{"compound": "Nb2CSe2", "space_group": "R-3m, #166", "method": "HSE06+D3(BJ)", "unit cell volume (hexagonal axes, 15 atoms) [Å³]": 241.7}
{"compound": "Li6InSn", "space_group": "P-6m2", "method": "r2SCAN", "unit cell volume (Z = 1) [Å³]": 149.7}
{"compound": "CaSiH6", "space_group": "C2/c, #15", "method": "PBE", "unit cell volume (Z = 4) [Å³]": 278.4}
{"compound": "Tl4Nb2S11", "space_group": "P-1, #2", "method": "rVV10", "cell volume V [Å³]": 892.2, "number of atoms in the cell": 34}
{"compound": "LaCe2Fe3Ge9", "space_group": "Fmm2, #42", "method": "r2SCAN", "conventional cell volume [Å³]": 1093, "number of atoms in the cell": 60, "volume per atom [Å³]": 18.22}
{"compound": "Rb2KSbBr6", "space_group": "P21/c", "method": "r2SCAN+rVV10", "cell volume V (Z = 2) [Å³]": 730.6, "volume per atom [Å³]": 36.53}
{"compound": "Au3IrOF4", "space_group": "P2_1, #4", "method": "r2SCAN", "cell volume V (Z = 2) [Å³]": 284.8, "volume per atom [Å³]": 15.82}
{"compound": "PtAg3Zn4", "space_group": "P4/mmm", "method": "SevenNet-l3i5 (machine-learned potential)", "cell volume V [Å³]": 128.0, "number of atoms in the cell": 8, "volume per atom [Å³]": 15.99}
{"compound": "CsRbGa2TaO5(AsO4)", "space_group": "P2_1, #4", "method": "r2SCAN", "unit cell volume [Å³]": 481.2, "number of atoms in the cell": 30}
{"compound": "Cd2SiS4", "space_group": "I-4", "method": "r2SCAN", "volume of the conventional unit cell (Z = 2) [Å³]": 325.4, "volume per atom [Å³]": 23.24}
{"compound": "SrBiMn2O6", "space_group": "I4mm", "method": "r2SCAN+rVV10", "cell volume [Å³]": 229.6, "number of atoms in the cell": 20}
{"compound": "rock-salt SnAs", "space_group": "Fm-3m", "method": "LDA", "conventional cell volume [Å³]": 182.1, "number of formula units Z": 4, "volume per atom [Å³]": 22.77}
{"compound": "CoAuSn4", "space_group": "P4/mmm", "method": "PBEsol", "conventional cell volume [Å³]": 131.0, "number of atoms in the cell": 6}
{"compound": "NiZn3", "space_group": "I4/mmm, #139", "method": "r2SCAN", "cell volume [Å³]": 100.9, "number of atoms in the cell": 8, "volume per atom [Å³]": 12.61}
{"compound": "Mg3Pd3Ga2", "space_group": "Cmcm", "method": "r2SCAN", "unit cell volume [Å³]": 544.9, "number of formula units Z": 4}
{"compound": "MgHg3Te4", "space_group": "P-43m, #215", "method": "r2SCAN+rVV10", "cell volume (8 atoms) [Å³]": 275.3}
{"compound": "ZrTi5O8", "space_group": "Cmmm, #65", "method": "PBEsol", "conventional cell volume (28 atoms) [Å³]": 284.1}
{"compound": "YCdIn2", "space_group": "P4/mmm", "method": "PBE", "cell volume (4 atoms) [Å³]": 98.04, "volume per atom [Å³]": 24.51}
{"compound": "Ti6AlGe", "space_group": "P-6m2, #187", "method": "r2SCAN", "unit cell volume (Z = 1) [Å³]": 129.8}
{"compound": "lepidocrocite (FeO2H)", "space_group": "Cmcm, #63", "method": "r2SCAN+U", "unit-cell volume (Z = 4) [Å³]": 140.8}
{"compound": "TcMn4Ge3", "space_group": "P-31m, #162", "method": "r2SCAN", "unit cell volume [Å³]": 234.1, "number of formula units Z": 2, "volume per atom [Å³]": 14.63}
{"compound": "LaAsTe", "space_group": "Pnma", "method": "HSE06", "unit cell volume [Å³]": 339.9, "number of formula units Z": 4}
{"compound": "Hf2FeSi2", "space_group": "C2/m", "method": "r2SCAN", "unit cell volume [Å³]": 313.0, "number of atoms in the cell": 20, "volume per atom [Å³]": 15.65}
{"compound": "LaMn3Rh4O12", "space_group": "R-3", "method": "HSE06", "unit-cell volume (hexagonal axes, 60 atoms) [Å³]": 628.8, "volume per atom [Å³]": 10.48}
{"compound": "CsRb2InBr4", "space_group": "P2/m, #10", "method": "vdW-DF-cx", "unit cell volume (8 atoms) [Å³]": 327.3, "volume per atom [Å³]": 40.91}
{"compound": "ZnC", "space_group": "P6_3/mmc, #194", "method": "r2SCAN+rVV10", "unit cell volume [Å³]": 105.2, "number of formula units Z": 4}
{"compound": "RbNbO3", "space_group": "P4bm, #100", "method": "r2SCAN+rVV10", "unit cell volume [Å³]": 270.0, "number of formula units Z": 4}
{"compound": "NbMoN", "space_group": "P4/nmm", "method": "SevenNet-l3i5 (machine-learned potential)", "volume of the unit cell (6 atoms) [Å³]": 76.84}
{"compound": "MgZn3Se2Te2", "space_group": "P3m1, #156", "method": "MS2", "unit cell volume [Å³]": 211.6, "number of formula units Z": 1}
{"compound": "V2CrCo", "space_group": "P4/mmm, #123", "method": "r2SCAN", "volume of the conventional unit cell (4 atoms) [Å³]": 48.60}
{"compound": "Mo3CAs", "space_group": "Cmcm, #63", "method": "r2SCAN+SOC", "unit cell volume [Å³]": 272.8, "number of formula units Z": 4}
{"compound": "InSnSb", "space_group": "P6_3mc, #186", "method": "r2SCAN", "unit-cell volume [Å³]": 178.6, "number of atoms in the cell": 6, "volume per atom [Å³]": 29.76}